Simulation summary

Cu2HgS2SnTe2 [C2], at a temperature of 300 K; r²SCAN+rVV10; κL along a in a single 100 nm grain 0.84 W/mK; b-axis lattice thermal conductivity of a single 100 nm grain 1.1 W/mK; c-axis κph within one 100 nm crystallite 1.1 W/mK
F6MgNi [R-3], at a temperature of 600 K; r²SCAN+U; κL along a in a single 100 nm grain 3.7 W/mK; b-axis lattice thermal conductivity of a single 100 nm grain 3.7 W/mK; c-axis κph within one 100 nm crystallite 4.8 W/mK
Cl6CrRb3 [R-3c], at a temperature of 300 K; r²SCAN+U+rVV10; κL along a in a single 100 nm grain 0.70 W/mK; b-axis lattice thermal conductivity of a single 100 nm grain 0.70 W/mK; c-axis κph within one 100 nm crystallite 0.41 W/mK
Cr3FeMn2O8 [R-3m], at a temperature of 300 K; r²SCAN+U; κL along a in a single 100 nm grain 12 W/mK; b-axis lattice thermal conductivity of a single 100 nm grain 12 W/mK; c-axis κph within one 100 nm crystallite 11 W/mK
SrCaCdP2 [Cmc21], at 300 K; r²SCAN+rVV10; κL along a in a single 100 nm grain 2.5 W/mK; b-axis lattice thermal conductivity of a single 100 nm grain 1.3 W/mK; c-axis κph within one 100 nm crystallite 1.5 W/mK
GeSe3Si [P-31m], at a temperature of 600 K; r²SCAN+rVV10 (remark: metallic, and in good metals electrons carry most of the heat; the lattice part leaves out scattering by electrons, so may be too high); κL along a in a single 100 nm grain 1.4 W/mK; b-axis lattice thermal conductivity of a single 100 nm grain 1.4 W/mK; c-axis κph within one 100 nm crystallite 0.42 W/mK
CsIn5S8 [C2/m], at 300 K; r2SCAN meta-GGA; κL along a in a single 100 nm grain 0.55 W/mK; b-axis lattice thermal conductivity of a single 100 nm grain 1.0 W/mK; c-axis κph within one 100 nm crystallite 0.51 W/mK
MgCd2O3 [Cc], at 300 K; r2SCAN meta-GGA; κL along a in a single 100 nm grain 4.8 W/mK; b-axis lattice thermal conductivity of a single 100 nm grain 3.9 W/mK; c-axis κph within one 100 nm crystallite 5.1 W/mK
O6SrTeZr [P-31c], at a temperature of 600 K; r2SCAN meta-GGA; κL along a in a single 100 nm grain 2.5 W/mK; b-axis lattice thermal conductivity of a single 100 nm grain 2.5 W/mK; c-axis κph within one 100 nm crystallite 1.4 W/mK
MgHgS2 [Cm], at 300 K; r2SCAN meta-GGA; κL along a in a single 100 nm grain 0.93 W/mK; b-axis lattice thermal conductivity of a single 100 nm grain 2.4 W/mK; c-axis κph within one 100 nm crystallite 0.83 W/mK
Cs2HgSe2 [Pbam], at a temperature of 300 K; r²SCAN+rVV10; κL along a in a single 100 nm grain 0.43 W/mK; b-axis lattice thermal conductivity of a single 100 nm grain 0.40 W/mK; c-axis κph within one 100 nm crystallite 0.44 W/mK
CuO4PdZn [Imma], at a temperature of 300 K; r2SCAN meta-GGA; κL along a in a single 100 nm grain 10 W/mK; b-axis lattice thermal conductivity of a single 100 nm grain 15 W/mK; c-axis κph within one 100 nm crystallite 7.4 W/mK
InSiO3 [P-31m], at 600 K; r2SCAN meta-GGA; κL along a in a single 100 nm grain 6.8 W/mK; b-axis lattice thermal conductivity of a single 100 nm grain 6.8 W/mK; c-axis κph within one 100 nm crystallite 3.1 W/mK
BiCu3O2(SeO3)2I [Pmmn], at 300 K; r²SCAN+rVV10; κL along a in a single 100 nm grain 1.9 W/mK; b-axis lattice thermal conductivity of a single 100 nm grain 2.1 W/mK; c-axis κph within one 100 nm crystallite 0.85 W/mK
I-Cu2MoS4 [I-42m], at a temperature of 300 K; r²SCAN+rVV10; κL along a in a single 100 nm grain 6.6 W/mK; b-axis lattice thermal conductivity of a single 100 nm grain 6.6 W/mK; c-axis κph within one 100 nm crystallite 0.88 W/mK
O9P2Ti2 [C2/m], at a temperature of 300 K; r2SCAN meta-GGA; κL along a in a single 100 nm grain 3.0 W/mK; b-axis lattice thermal conductivity of a single 100 nm grain 6.0 W/mK; c-axis κph within one 100 nm crystallite 2.4 W/mK